compound, space group, case, functional, remark, result
molybdenite (MoS₂), "P6₃/mmc, no. 194", "Ni at the Mo position, Δμ at the growth limit of lowest defect ΔH_f", r2SCAN+rVV10 with HSE06 band edges, -, formation energy with Fermi level at valence band top (charge -4) 8.26 eV
HgP₂, "Pna2₁, no. 33", "Hg vacancy defect, Δμ at the growth limit of lowest defect ΔH_f", r2SCAN with HSE06 band edges, further charges may be stable, formation energy with Fermi level at valence band top (charge +2) 2.85 eV; formation energy with Fermi level at valence band top (charge 0) 2.50 eV; formation energy with Fermi level at valence band top (charge -1) 2.62 eV; formation energy with Fermi level at valence band top (charge -2) 2.85 eV